Simulation summary

CuCo4O5 (P-1) by harmonic phonons (r²SCAN+U+rVV10, with PBEsol+U's Born charges) → ratio of the lowest phonon gap's upper edge to its lower (1 if there is no gap) by r2SCAN+U 1, zero-point energy by r2SCAN+U 55.3 meV per atom, vibrational entropy at 298 K by r2SCAN+U 209 J/(mol K), harmonic heat capacity at 298 K by r2SCAN+U 207 J/(mol K), harmonic heat capacity per volume at 298 K by r2SCAN+U with dispersion forces 3.60 MJ/(m³·K)